Computed values

Crystal	Space group	Case	Theory	Remark	Result
CaIr2Zn9	I4_1/amd	-	r²SCAN, with independent particles	-	film's extinction coefficient k at 365 nm 2.90; film's refractive index n at 365 nm 1.85
LaNiSi2	Cmcm	-	r²SCAN	-	mean phonon frequency (La) 124 cm-1; mean phonon frequency (Ni) 187 cm-1; mean phonon frequency (Si) 263 cm-1
LaAgSn2	Cmcm	-	r²SCAN	-	electrons per atom (filled shells, La 5d) 2.1; band centre from the Fermi level (filled shells, La 5d) -2.18 eV; electrons per atom (filled shells, La 4f) 0.2; band centre from the Fermi level (filled shells, La 4f) -1.39 eV; electrons per atom (filled shells, Ag 4d) 9.8; band centre from the Fermi level (filled shells, Ag 4d) -5.44 eV
leiteite ZnAs2O4	-	Cl on the O site (Cl_O), site 4e at 0.01 0.23 0.81	r²SCAN+rVV10 with HSE06 band edges	-	transition level above valence band (+1/0) 3.15 eV; transition level below conduction band (+1/0) 1.70 eV; transition level above valence band (0/-1) 3.39 eV; transition level below conduction band (0/-1) 1.46 eV
NaAuTe	P63/mmc	-	r²SCAN	-	formation energy -0.62 eV/atom
YSc2Zn2	Cmcm	-	r²SCAN	-	permittivity at 633 nm (ε1) 0.07; permittivity at 633 nm (ε2) 18
F-43m NiMnSb(110) on Fddd Ag2SO4(011)	-	-	r²SCAN+rVV10	this method failed a lab check: work of separation	work of separation 1.40 J/m²
MgGa2Al2	I4/mmm	neutral Al antisite on the Mg site (Al_Mg), 45-atom cell	HSE12s	doubtful	density of states within about 0.4 eV of the Fermi level 0.251 states/eV per atom
ScPOTeSe2	P1	-	GGA-PBEsol	without LO-TO splitting	highest zone-center phonon frequency 901 cm-1
Rb2EuCdBi2	P-4m2	-	r²SCAN+rVV10 shifted to the HSE06 gap	-	computed onset above band gap 0.07 eV; onset of direct absorption at 10 per μm 1.04 eV; direct absorption at 589 nm 10 per μm; efficiency of an ideal solar cell 0.5 μm thick by direct absorption 22.2 %
Ni5Pt2Zn2	P-1	-	r²SCAN	-	site moments (Pt) 0.19 μB
NaGaCr4S8	F-43m	-	r²SCAN	-	band centre from the valence band top (filled shells, S 3p) -2.59 eV